DFT results

| compound | symmetry | theory | result |
|---|---|---|---|
| Eu1 Sb2 Zn1 | P4/nmm | r2SCAN+rVV10 | states at Fermi level with spin-orbit coupling 0.43 per eV per atom |
| Ba1 Bi1 O3 | C2/m | r²SCAN | states at Fermi level with spin-orbit coupling 0.14 per eV per atom |
| In2 Pt1 Y5 | Pbam | r²SCAN | states at Fermi level with spin-orbit coupling 0.72 per eV per atom |
| Al2 Sc1 Ta1 | Pmmm | r²SCAN | states at Fermi level with spin-orbit coupling 0.52 per eV per atom; cohesive energy with spin-orbit coupling 5.01 eV/atom |
| VCo2Pt8 | C2/m | r²SCAN | states at Fermi level with spin-orbit coupling 0.91 per eV per atom; cohesive energy with spin-orbit coupling 5.24 eV/atom |
| Bi1 Ca5 | Cmmm | r²SCAN | states at Fermi level with spin-orbit coupling 0.64 per eV per atom |
| Cr1 Hf2 Ir1 | Fm-3m | r²SCAN | states at Fermi level with spin-orbit coupling 0.83 per eV per atom; cohesive energy with spin-orbit coupling 5.98 eV/atom |
| Ag8 Au1 Pd2 | C2/m | r²SCAN | states at Fermi level with spin-orbit coupling 0.28 per eV per atom |
| CsCl-type TmAu | Pm-3m | r²SCAN | states at Fermi level with spin-orbit coupling 0.46 per eV per atom |
| Al2 Ga1 Ni1 Pt2 Ti3 | Amm2 | r²SCAN | states at Fermi level with spin-orbit coupling 0.27 per eV per atom |
| Ir1 Ta1 Ti1 W1 | F-43m | r²SCAN | states at Fermi level with spin-orbit coupling 0.13 per eV per atom; cohesive energy with spin-orbit coupling 7.06 eV/atom |
| Au1 Fe2 Ni1 | P4/mmm | r²SCAN | states at Fermi level with spin-orbit coupling 0.43 per eV per atom |
| Ca1 In2 Sb2 | R-3m | r2SCAN+rVV10 | states at Fermi level with spin-orbit coupling 0.04 per eV per atom |
| Ca8 Ir1 Mg2 | C2/m | r²SCAN | states at Fermi level with spin-orbit coupling 0.90 per eV per atom; cohesive energy with spin-orbit coupling 2.50 eV/atom |
| Co24Pt5 | I-43m | r²SCAN | states at Fermi level with spin-orbit coupling 0.87 per eV per atom; cohesive energy with spin-orbit coupling 4.75 eV/atom |
| Nb1 Sb1 Ti3 | P-1 | r²SCAN | states at Fermi level with spin-orbit coupling 0.70 per eV per atom |